{"compound": "orthorhombic FrRbTe", "space_group": "Pnma", "method": "r2SCAN+rVV10", "energy above hull [meV/atom]": 0.0, "density [g/cm³]": 4.96, "formation energy with spin-orbit coupling [eV/atom]": -1.215}